Task: estimate the r²SCAN, from the optical spectrum result for Lu3Th (P63/mmc).
Answer: Drude plasma frequency 2.72 eV

Task: estimate the AMSET without the carriers' screening of phonons (r²SCAN's bands fitted to HSE06's, with spin-orbit coupling) result for Cu<sub>2</sub>AgSnP<sub>7</sub> (No. 4).
Answer: AMSET electron drift mobility at T = 600 K 208 cm2/V·s, S (AMSET, n<sub>e</sub> = 10¹⁹ cm⁻³, T = 600 K) -395 uV/K, electron mobility μ<sub>e</sub> at 600 K along the second-highest-mobility axis (AMSET) 228 cm2/V·s, 1/τ<sub>POP</sub> (electrons, pure crystal, 600 K) 16.5 per ps, relative contribution of polar optical phonons to electron scattering in the pure crystal at 600 K 85 % and n-type electrical conductivity from AMSET at a carrier density of 10¹⁹ cm⁻³ and T = 600 K 210 S/cm

Task: estimate the r²SCAN+U result for Cu<sub>2</sub>MnPaO<sub>6</sub> (No. 1).
Answer: splitting between the top valence band and the next same-spin band 0.21 eV

Task: estimate the DFT (r2SCAN) result for ErMoO4Br (P-1).
Answer: C<sub>44</sub> 15.5 GPa, C<sub>55</sub> 29.0 GPa, C<sub>66</sub> 18.3 GPa, C<sub>14</sub> -2.1 GPa, C<sub>15</sub> 6.2 GPa and C<sub>16</sub> 6.0 GPa